PET-MAD, harmonic, on a structure that the potential relaxed and DFT didn't gives Au2S4Sc2Sn [Cm, No. 8] an ω_upper/ω_lower of the lowest phonon gap (MLIP, 1 if none) of 1, a vibrational zero-point energy calculated with a machine learning force field of 31.6 meV/atom and a MLIP vibrational entropy S_vib at 298 K of 317.7 J/(mol K).
DFT (r2SCAN) gives AuYZn [P6_3/mmc, No. 194] a ΔE_hull of 10 meV/atom, a cohesive energy of 3.74 eV per atom, a DOS at EF of 0.64 per eV per atom, an unrenormalized Sommerfeld coefficient γ0 of 4.56 mJ/(mol K²), a theoretical density of 9.46 g/cm³ and a heat of formation with spin-orbit effects included of -0.770 eV per atom.
PBEsol+DMFT gives Pd3Zn [Pmmm] (on the lattice of Rh3Zn) an electronic specific heat coefficient Cel/T of 3.744 mJ/(mol K²).
r2SCAN+rVV10 predicts that Ba2LiNpS6 [C2/m, No. 12] has a ΔE_hull of 145 meV/atom, a cohesive energy of 4.64 eV per atom, a DOS at EF of 0.43 per eV per atom, an unrenormalized Sommerfeld coefficient γ0 of 10.2 mJ/(mol K²), a theoretical density of 4.85 g/cm³ and a heat of formation with spin-orbit effects included of -1.710 eV per atom.
DFT (r2SCAN) predicts that Ca2FeSi2 [C2/m] has a ΔE_hull of 94 meV/atom, a cohesive energy of 4.03 eV per atom, a DOS at EF of 0.24 per eV per atom, an unrenormalized Sommerfeld coefficient γ0 of 2.80 mJ/(mol K²) and a theoretical density of 3.09 g/cm³.
DFT (r2SCAN) predicts that RbZn4P3 [P4/mmm] has a vibrational entropy at 50 K of 41.6 J/(mol K), a vibrational entropy at 100 K of 111.2 J/(mol K), a vibrational entropy at 200 K of 217.6 J/(mol K), a vibrational entropy at 298 K of 289.6 J/(mol K), a vibrational entropy at 600 K of 424.0 J/(mol K) and a vibrational entropy at 1000 K of 524.8 J/(mol K).
DFT (r2SCAN) predicts that Ba5Si3 [P4/ncc, No. 130] has a ΔE_hull of 13 meV/atom, a cohesive energy of 3.48 eV per atom, a DOS at EF of 0.36 per eV per atom, an unrenormalized Sommerfeld coefficient γ0 of 6.80 mJ/(mol K²) and a theoretical density of 4.27 g/cm³.
DFT (r2SCAN) predicts that Cu2LiSe2 [P-3m1, No. 164] has a ΔE_hull of 11 meV/atom, a cohesive energy of 3.44 eV per atom, a DOS at EF of 0.65 per eV per atom, an unrenormalized Sommerfeld coefficient γ0 of 7.65 mJ/(mol K²) and a theoretical density of 5.55 g/cm³.